formula  symmetry  theory  remark  net magnetic moment μ [μ_B/atom]
NiPtFe4  P6/mmm  r2SCAN+rVV10  -  2.02
K2Rb2P3  Cmcm  r2SCAN+rVV10  -  0.00
ReSnSe4  C2/m  DFT-LDA  -  0.11
MoSn2Sr3O9  C2/m  r2SCAN+U  -  0.00
Sc6IrTe2  P-62m  r2SCAN meta-GGA  -  0.09
CsEu2I5  P21/c  r2SCAN+rVV10  -  1.75
Hf2HTe  P4/nmm  r2SCAN meta-GGA  -  0.00
Al2Cu4VSc  I4_1/amd  r2SCAN meta-GGA  -  0.00
ZnPd3  I4/mmm  r2SCAN meta-GGA  -  0.07
Ni6MnTiSc4  P-3m1  BEEF-vdW  -  0.27
ScMg2N2H  R3m  r2SCAN meta-GGA  -  0.00
AlCoRhZr  F-43m  rev-vdW-DF2  not the ground state  0.21